{"compound": "Sc3RhGa3Si2", "space_group": "P-62m", "system": "(10-10) surface, 17.0 Å film", "method": "PBEsol", "density of states within about 0.2 eV of the Fermi energy [states/eV per atom]": 0.367}
{"compound": "TaAlW6 intermetallic", "space_group": "P4/mmm, no. 123", "method": "WC", "remark": "doubtful", "density of states within about 0.2 eV of the Fermi energy [states/eV per atom]": 0.743}
{"compound": "MoCo4Al5 intermetallic", "space_group": "P4/mmm, no. 123", "system": "-3% biaxial strain in the (100) plane", "method": "LDA", "remark": "doubtful: the average over energy may be far from the value at the Fermi level itself, and can even change the other way", "density of states within about 0.2 eV of the Fermi energy [states/eV per atom]": 0.595}
{"compound": "LaYAgAl intermetallic", "space_group": "P4mm, no. 99", "method": "r²SCAN", "density of states within about 0.2 eV of the Fermi energy [states/eV per atom]": 0.672, "mean carrier speed at the Fermi energy [10⁵ m/s]": 3.453}